Computed values

Compound & Space group & Functional & Result & lab value \\
\hline
platinum dinitride & Pa-3 & DFT (r2SCAN) & ΔE_hull 359 meV/atom; E_coh 4.74 eV per atom; theoretical density 13.23 g/cm^3; energy of formation including the spin-orbit interaction 0.345 eV per atom & - \\
CaAlAsO & P63mc & DFT (r2SCAN) & ΔE_hull 44 meV/atom; E_coh 4.92 eV per atom; theoretical density 3.54 g/cm^3 & - \\
K2SeO4 & Pnma & DFT (r2SCAN) & ΔE_hull 0.0 meV/atom; E_coh 3.78 eV per atom; theoretical density 3.10 g/cm^3 & density = 3.07 g/cm³ (orthorhombic) \\
FeNiCuF6 & P4_2nm & r2SCAN+U & ΔE_hull 29 meV/atom; theoretical density 4.70 g/cm^3 & - \\